Calculated properties

* SrCu3Rh4O12 [Im-3]: r2SCAN+U strontium 4d density of states at the Fermi energy per eV per strontium atom 0.054, copper 3d density of states at the Fermi energy per eV per copper atom 0.072, rhodium 4d density of states at the Fermi energy per eV per rhodium atom 0.79, oxygen 2p density of states at the Fermi energy per eV per oxygen atom 0.29
* Ba3Pt2Ga4 [C2/m]: r2SCAN barium 5d density of states at the Fermi energy per eV per barium atom 0.52, platinum 5d density of states at the Fermi energy per eV per platinum atom 0.25, gallium 4s density of states at the Fermi energy per eV per gallium atom 0.054, gallium 4p density of states at the Fermi energy per eV per gallium atom 0.59
* CuPtO2 [Pmmm]: r2SCAN+U copper 3d density of states at the Fermi energy per eV per copper atom 0.49, platinum 5d density of states at the Fermi energy per eV per platinum atom 0.42, oxygen 2p density of states at the Fermi energy per eV per oxygen atom 0.16
* Pa3Pd2Si4 [C2/m]: r2SCAN protactinium 6d density of states at the Fermi energy per eV per protactinium atom 0.46, protactinium 5f density of states at the Fermi energy per eV per protactinium atom 1.79, palladium 4d density of states at the Fermi energy per eV per palladium atom 0.10, silicon 3p density of states at the Fermi energy per eV per silicon atom 0.097
* SrNiAgGe2 [I-4m2]: r2SCAN strontium 4d density of states at the Fermi energy per eV per strontium atom 0.46, nickel 3d density of states at the Fermi energy per eV per nickel atom 1.00, silver 4d density of states at the Fermi energy per eV per silver atom 0.11, germanium 4s density of states at the Fermi energy per eV per germanium atom 0.045, germanium 4p density of states at the Fermi energy per eV per germanium atom 0.49
* Sc3Ru3Sn2Si [P-62m]: r2SCAN scandium 3d density of states at the Fermi energy per eV per scandium atom 0.27, ruthenium 4d density of states at the Fermi energy per eV per ruthenium atom 0.39, tin 5s density of states at the Fermi energy per eV per tin atom 0.008, tin 5p density of states at the Fermi energy per eV per tin atom 0.17, silicon 3p density of states at the Fermi energy per eV per silicon atom 0.049
* Sr2CeIrO6 [P2_1/c]: r2SCAN strontium 4d density of states at the Fermi energy per eV per strontium atom 0.018, cerium 5d density of states at the Fermi energy per eV per cerium atom 0.016, cerium 4f density of states at the Fermi energy per eV per cerium atom 0.20, iridium 5d density of states at the Fermi energy per eV per iridium atom 0.86, oxygen 2p density of states at the Fermi energy per eV per oxygen atom 0.070
* Ca6RuSb2 [P-62m]: r2SCAN+rVV10 calcium 3d density of states at the Fermi energy per eV per calcium atom 0.23, ruthenium 4d density of states at the Fermi energy per eV per ruthenium atom 0.16, antimony 5s density of states at the Fermi energy per eV per antimony atom 0.011, antimony 5p density of states at the Fermi energy per eV per antimony atom 0.18
* LiAgCoCl6 [C2/c]: r2SCAN+U silver 4d density of states at the Fermi energy per eV per silver atom 0.46, cobalt 3d density of states at the Fermi energy per eV per cobalt atom 0.27, chlorine 3p density of states at the Fermi energy per eV per chlorine atom 0.41
* Y2CoRhAl4 [Amm2]: r2SCAN yttrium 4d density of states at the Fermi energy per eV per yttrium atom 0.77, cobalt 3d density of states at the Fermi energy per eV per cobalt atom 0.95, rhodium 4d density of states at the Fermi energy per eV per rhodium atom 0.33, aluminum 3p density of states at the Fermi energy per eV per aluminum atom 0.44
* Remeika phase Nd3Rh4Sn13: r2SCAN neodymium 5d density of states at the Fermi energy per eV per neodymium atom 0.40, rhodium 4d density of states at the Fermi energy per eV per rhodium atom 0.21, tin 5s density of states at the Fermi energy per eV per tin atom 0.042, tin 5p density of states at the Fermi energy per eV per tin atom 0.25
* TiNb5Co6 [Immm]: r2SCAN titanium 3d density of states at the Fermi energy per eV per titanium atom 0.74, niobium 4d density of states at the Fermi energy per eV per niobium atom 0.57, cobalt 3d density of states at the Fermi energy per eV per cobalt atom 0.19
* Pd4Cu7Ag [P-1]: r2SCAN palladium 4d density of states at the Fermi energy per eV per palladium atom 0.27, copper 3d density of states at the Fermi energy per eV per copper atom 0.11, silver 4d density of states at the Fermi energy per eV per silver atom 0.059
* RuPt [R-3m]: r2SCAN ruthenium 4d density of states at the Fermi energy per eV per ruthenium atom 0.89, platinum 5d density of states at the Fermi energy per eV per platinum atom 0.70
* Fe3Al4 [I4/mmm]: r2SCAN iron 3d density of states at the Fermi energy per eV per iron atom 0.52, aluminum 3p density of states at the Fermi energy per eV per aluminum atom 0.17
* La5Y5Sc2 [C2/m]: r2SCAN lanthanum 5d density of states at the Fermi energy per eV per lanthanum atom 1.01, lanthanum 4f density of states at the Fermi energy per eV per lanthanum atom 0.11, yttrium 4d density of states at the Fermi energy per eV per yttrium atom 0.86, scandium 3d density of states at the Fermi energy per eV per scandium atom 0.84
* Ag5Ge [Cmmm]: r2SCAN silver 4d density of states at the Fermi energy per eV per silver atom 0.052, germanium 4s density of states at the Fermi energy per eV per germanium atom 0.062, germanium 4p density of states at the Fermi energy per eV per germanium atom 0.74
* CoIrAsO6 [P-31c]: r2SCAN+U cobalt 3d density of states at the Fermi energy per eV per cobalt atom 0.023, iridium 5d density of states at the Fermi energy per eV per iridium atom 0.60, arsenic 4s density of states at the Fermi energy per eV per arsenic atom 0.019, arsenic 4p density of states at the Fermi energy per eV per arsenic atom 0.011, oxygen 2p density of states at the Fermi energy per eV per oxygen atom 0.088
* BaMn3(BO3)4 [R32]: r2SCAN+U barium 5d density of states at the Fermi energy per eV per barium atom 0.010, manganese 3d density of states at the Fermi energy per eV per manganese atom 0.40, boron 2p density of states at the Fermi energy per eV per boron atom 0.011, oxygen 2p density of states at the Fermi energy per eV per oxygen atom 0.11
* Ba2SbTeSe5 [Cmc2_1]: r2SCAN+rVV10 barium 5d density of states at the Fermi energy per eV per barium atom 0.024, antimony 5s density of states at the Fermi energy per eV per antimony atom 0.11, antimony 5p density of states at the Fermi energy per eV per antimony atom 0.077, tellurium 5s density of states at the Fermi energy per eV per tellurium atom 0.008, tellurium 5p density of states at the Fermi energy per eV per tellurium atom 0.21, selenium 4p density of states at the Fermi energy per eV per selenium atom 0.097
* Na3Cd2PdO6 [C2/m]: r2SCAN cadmium 4d density of states at the Fermi energy per eV per cadmium atom 0.21, palladium 4d density of states at the Fermi energy per eV per palladium atom 0.81, oxygen 2p density of states at the Fermi energy per eV per oxygen atom 0.87
* BaMgPt [Pnma]: r2SCAN barium 5d density of states at the Fermi energy per eV per barium atom 0.44, platinum 5d density of states at the Fermi energy per eV per platinum atom 0.084
* CaMgPd2Ge2 [P-3m1]: r2SCAN calcium 3d density of states at the Fermi energy per eV per calcium atom 0.39, palladium 4d density of states at the Fermi energy per eV per palladium atom 0.25, germanium 4s density of states at the Fermi energy per eV per germanium atom 0.029, germanium 4p density of states at the Fermi energy per eV per germanium atom 0.69
* Ti6RhPd5 [Immm]: r2SCAN titanium 3d density of states at the Fermi energy per eV per titanium atom 1.12, rhodium 4d density of states at the Fermi energy per eV per rhodium atom 0.28, palladium 4d density of states at the Fermi energy per eV per palladium atom 0.22
* Sr2LaSnSe5 [Cmc2_1]: r2SCAN+rVV10 strontium 4d density of states at the Fermi energy per eV per strontium atom 0.042, lanthanum 5d density of states at the Fermi energy per eV per lanthanum atom 0.097, lanthanum 4f density of states at the Fermi energy per eV per lanthanum atom 0.017, tin 5s density of states at the Fermi energy per eV per tin atom 0.64, tin 5p density of states at the Fermi energy per eV per tin atom 0.085, selenium 4p density of states at the Fermi energy per eV per selenium atom 0.21
* NpAsS [P21/m]: r2SCAN neptunium 6d density of states at the Fermi energy per eV per neptunium atom 0.039, neptunium 5f density of states at the Fermi energy per eV per neptunium atom 0.16, arsenic 4s density of states at the Fermi energy per eV per arsenic atom 0.016, arsenic 4p density of states at the Fermi energy per eV per arsenic atom 0.089, sulfur 3p density of states at the Fermi energy per eV per sulfur atom 0.022
* HfTi5Pt6 [Cmmm]: r2SCAN hafnium 5d density of states at the Fermi energy per eV per hafnium atom 0.56, titanium 3d density of states at the Fermi energy per eV per titanium atom 0.86, platinum 5d density of states at the Fermi energy per eV per platinum atom 0.22
* Pd2Cu3Au [P4/mmm]: r2SCAN palladium 4d density of states at the Fermi energy per eV per palladium atom 0.20, copper 3d density of states at the Fermi energy per eV per copper atom 0.12, gold 5d density of states at the Fermi energy per eV per gold atom 0.054
* GdCo9Si4 [I4/mcm]: r2SCAN gadolinium 5d density of states at the Fermi energy per eV per gadolinium atom 0.40, gadolinium 4f density of states at the Fermi energy per eV per gadolinium atom 0.005, cobalt 3d density of states at the Fermi energy per eV per cobalt atom 0.35, silicon 3p density of states at the Fermi energy per eV per silicon atom 0.21
* CrPt8 [I4/mmm]: r2SCAN chromium 3d density of states at the Fermi energy per eV per chromium atom 1.88, platinum 5d density of states at the Fermi energy per eV per platinum atom 1.36
* V2MoRh3 [P4/mmm]: r2SCAN vanadium 3d density of states at the Fermi energy per eV per vanadium atom 1.50, molybdenum 4d density of states at the Fermi energy per eV per molybdenum atom 0.71, rhodium 4d density of states at the Fermi energy per eV per rhodium atom 0.39
* Mn3FeN3 [P6_3/mmc]: r2SCAN manganese 3d density of states at the Fermi energy per eV per manganese atom 0.33, iron 3d density of states at the Fermi energy per eV per iron atom 0.70, nitrogen 2p density of states at the Fermi energy per eV per nitrogen atom 0.13